We ran PET-OMat-S+D3(BJ) (machine-learned potential) on Y3InN4 [Cmmm] and found that its unit cell volume is 224.3 Å³ and its number of atoms in the cell is 16.
When BaCu2As2 [P4/nmm] is calculated with OFR2, the unit cell volume is 193.7 Å³ and the number of formula units Z is 2.
When CoRu2Sb [Fm-3m] is calculated with SevenNet-l3i5 (machine-learned potential), the unit cell volume (16 atoms) is 237.8 Å³.
We ran HSE06 on ErRu2Sn [I4/mmm] and found that its unit cell volume is 138.8 Å³ and its number of formula units Z is 2.